DFT results

Calculations on Rb₂NpCl₆ (No. 225) with r2SCAN+rVV10 yield a Np local moment of 2.85 μB. With r2SCAN, we obtain for La2MgZn2 (Cmmm) a La local moment of 0.17 μB, a Mg local moment of 0.03 μB and a Zn local moment of 0.03 μB. Calculations on AgCrPuO₆ (No. 163) with r2SCAN+U yield an Ag local moment of -0.32 μB, a Cr local moment of 2.02 μB, a Pu local moment of 1.74 μB and an O local moment of -0.20 μB. Calculations on GaUCl₅ (No. 15) with r2SCAN+U yield a U local moment of 1.87 μB. Calculations on HfV₆Sn₆ (No. 191) with r2SCAN yield a Hf local moment of -0.06 μB. Calculations on V₂NiPd₈ (No. 12) with r2SCAN yield a V local moment of 1.58 μB and a Ni local moment of -1.01 μB. Calculations on MgNiRh₄Al₂ (No. 123) with r2SCAN yield a Ni local moment of 1.19 μB and a Rh local moment of 0.33 μB. With r2SCAN, we obtain for Sc₆RuP₂ (No. 189) a Ru local moment of 0.05 μB. With r2SCAN, we obtain for YMn₉Fe₃ (No. 12) an Y local moment of -0.06 μB. With r2SCAN+rVV10, we obtain for Rb4La3CeS8 (R-3m) a Ce local moment of 1.00 μB. With r2SCAN, we obtain for Fe₆Ni₅Pt (No. 65) a Pt local moment of 0.35 μB. Calculations on MnSbTe₃ (No. 62) with r2SCAN+rVV10 yield a Mn local moment of 4.04 μB and a Sb local moment of 0.05 μB.